First-principles data

- AlInO₃ (Pm3̄m): DFT (PBEsol) volume of the conventional unit cell (5 atoms) 49.71 Å³
- AlGaCo (P2/m): r2SCAN meta-GGA volume of the conventional unit cell 258.7 Å³, number of formula units Z 6
- Zr₂GeC MAX phase: DFT (PBEsol) volume of the conventional unit cell (Z = 2) 129.0 Å³
- AlBN2 (Amm2): DFT-LDA (remark: doubtful: it relaxed to a cell whose proportions differ from the given one's by over 8%) volume of the unit cell 239.2 Å³, number of formula units Z 6